When hexagonal Au5Se in P-62m, hexagonal is calculated with PBEsol (remark: without LO-TO splitting), the highest optical phonon frequency at Γ is 139 1/cm.